Calculated properties

Within r2SCAN+rVV10, ordered YTe₀.₇₅Se₀.₂₅ [Cmmm, orthorhombic] is found to have a volume-specific absorption cross-section σ_abs/V of a small sphere in H₂O (400–700 nm) of 30 μm²/μm³ and a volume-specific absorption cross-section σ_abs/V of a small sphere in H₂O (700–1350 nm) of 10 μm²/μm³. C₁₈H₁₄O₂S₂ [P1̄, triclinic] (at p = 4 GPa) was studied in HISS, where its effective mass of electrons equals 0.85 mₑ. TmMn₂Sn₂ [I4/mmm, tetragonal] was studied in PET-OMat-S (machine-learned potential), where its V/N equals 21 Å^3/atom. Within AM05+U, a Ga_Mg center (site 2 of 2) in Mg₂ZnWO₆ [R3, rhombohedral] (1-in-8 replacement) (remark: doubtful: the moment doesn't fit the electron count, so bands are partly filled on this k-mesh) is found to have a net μ_spin per cell of 0.898 μB and a largest atomic spin magnetic moment of 0.217 μB. Within r²SCAN, CoGaSn₂Te [P4/mmm, tetragonal] is found to have a principal component of the electric field gradient at the cobalt site of -4.73 ×10²¹ V/m², a quadrupole asymmetry parameter for cobalt of 0.00, a Co NQCC (absolute value) of 48.1 MHz, a highest nuclear quadrupole resonance frequency of cobalt of 10.3 MHz, a principal component of the electric field gradient at the gallium site of -25.1 ×10²¹ V/m² and a quadrupole asymmetry parameter for gallium of 0.00. HfVTe₄ [P2/m, monoclinic] was studied in r2SCAN+rVV10, where its average volume of hafnium atoms by Bader partitioning equals 14.5 Å3, its average volume of vanadium atoms by Bader partitioning equals 11.9 Å3 and its average volume of tellurium atoms by Bader partitioning equals 37.0 Å3. VSn [P6/mmm] was studied in r²SCAN, where its magnetic polarization J equals 0.12 T and its Fermi-level spin polarization equals -12 %. Within HSE, ZrRhPdCo [Pmmm, orthorhombic] is found to have a net magnetization of 0.4 μB/atom.